Computed values

| formula | symmetry | functional | unit cell volume (4 atoms) [Å³] |
|---|---|---|---|
| Mg2SSe | P3m1 | PBEsol | 97.06 |